Simulation summary

amorphous Zr₀.₄Hf₀.₃₉Al₀.₂₁O₁.₇N₀.₁₃ was studied in r²SCAN+rVV10 (remark: a learned potential made the glass; this method failed its lab check; its conductivities tend to be low), where its Allen-Feldman thermal conductivity at 100 K equals 0.427 W/m·K, its Allen-Feldman thermal conductivity at 150 K equals 0.613 W/m·K, its Allen-Feldman thermal conductivity at 200 K equals 0.755 W/m·K, its Allen-Feldman thermal conductivity at 250 K equals 0.860 W/m·K, its Allen-Feldman thermal conductivity at 400 K equals 1.03 W/m·K and its Allen-Feldman thermal conductivity at 500 K equals 1.08 W/m·K.
Within DFT (r2SCAN), a self-localized hole in tetragonal strontium tungstate (space group P4/nbm) is found to have a self-trapping energy EST of 0.80 eV, a level position above the VBM of 2.26 eV and a strain energy of the distorted lattice of 1.46 eV.
Within DFT (r2SCAN), Ba6Zn2Ga (space group Immm) is found to have a Ba 5d partial density of states at the Fermi level per eV per Ba atom of 0.78, a Zn 3d partial density of states at the Fermi level per eV per Zn atom of 0.005, a Ga 4s partial density of states at the Fermi level per eV per Ga atom of 0.036 and a Ga 4p partial density of states at the Fermi level per eV per Ga atom of 1.16.
tetragonal Zn₂PtO₄ (space group P4₃22) (calculated at 600 K) was studied in DFT (r2SCAN), where its lattice contribution to the thermal conductivity parallel to a equals 8.5 W/m·K, its b-axis lattice thermal conductivity equals 8.5 W/m·K and its κL along c equals 9.7 W/m·K.
Within DFT (r2SCAN), cubic Tb₄IrIn (space group F4̄3m) is found to have a number of electrons per f.u. not assigned to any atom of 0.04.
A random alloy of Hf0.5Zr0.5O2 (space group Pbca) was studied in DFT (r2SCAN), where its average first-neighbour Hf–O interatomic distance equals 2.15 Å and its average first-neighbour Zr–O interatomic distance equals 2.16 Å.
orthorhombic Ti₅TaRu₆ (space group Immm) was studied in DFT (r2SCAN), where its average Bader charge of Ti equals 1.45 e, its average Bader charge of Ta equals 1.20 e and its average Bader charge of Ru equals -1.41 e.
orthorhombic ZnGaON (space group Pmc2₁) (calculated at 300 K) was studied in DFT (r2SCAN), where its lattice contribution to the thermal conductivity along a within one grain of size 100 nm equals 17 W/m·K, its intragranular κ_lat along the b axis (grain size 100 nm) equals 13 W/m·K and its κL along c in a single 100 nm grain equals 14 W/m·K.